Simulation summary

tetragonal La2Ir4PdGe3 in No. 115 | r²SCAN | reflectivity at 450 nm: 47 % | reflectivity at 550 nm: 52 % | reflectivity at 633 nm: 52 % | reflectivity at 650 nm: 54 %
tetragonal LaNiZnN in No. 129 | r²SCAN | reflectivity at 450 nm: 44 % | reflectivity at 550 nm: 51 % | reflectivity at 633 nm: 51 % | reflectivity at 650 nm: 51 %
Pd3Te2 in R32 | r²SCAN | reflectivity at 450 nm: 51 % | reflectivity at 550 nm: 62 % | reflectivity at 633 nm: 55 % | reflectivity at 650 nm: 57 %
ScPdAuIn in F-43m | r²SCAN | reflectivity at 450 nm: 34 % | reflectivity at 550 nm: 41 % | reflectivity at 633 nm: 63 % | reflectivity at 650 nm: 66 %
monoclinic Sr2Ni2Zn3 in No. 12 | r²SCAN | reflectivity at 450 nm: 47 % | reflectivity at 550 nm: 53 % | reflectivity at 633 nm: 56 % | reflectivity at 650 nm: 56 %
cubic RuPdCuGe in No. 216 | r²SCAN | reflectivity at 450 nm: 52 % | reflectivity at 550 nm: 45 % | reflectivity at 633 nm: 50 % | reflectivity at 650 nm: 51 %
tetragonal Hf2TiAuC in No. 123 | r²SCAN | reflectivity at 450 nm: 54 % | reflectivity at 550 nm: 47 % | reflectivity at 633 nm: 48 % | reflectivity at 650 nm: 49 %
CaIr3Si2 in P6/mmm | r²SCAN | reflectivity at 450 nm: 60 % | reflectivity at 550 nm: 58 % | reflectivity at 633 nm: 60 % | reflectivity at 650 nm: 62 %
tetragonal Ca2Rh5Ga2Si in No. 127 | r²SCAN | reflectivity at 450 nm: 43 % | reflectivity at 550 nm: 51 % | reflectivity at 633 nm: 50 % | reflectivity at 650 nm: 50 %
NiPt3B2 in Pm | r²SCAN | reflectivity at 450 nm: 44 % | reflectivity at 550 nm: 46 % | reflectivity at 633 nm: 46 % | reflectivity at 650 nm: 47 %
orthorhombic BaRhGe2 in No. 63 | r²SCAN | reflectivity at 450 nm: 36 % | reflectivity at 550 nm: 44 % | reflectivity at 633 nm: 49 % | reflectivity at 650 nm: 51 %
cubic Co2VGe in No. 225 | r²SCAN | reflectivity at 450 nm: 65 % | reflectivity at 550 nm: 57 % | reflectivity at 633 nm: 48 % | reflectivity at 650 nm: 48 %